## MgGe2B12 [Imma]
Meep, on r2SCAN+rVV10 with the gap of HSE06 results
efficiency of a flat lens's zone at 633 nm: 71 %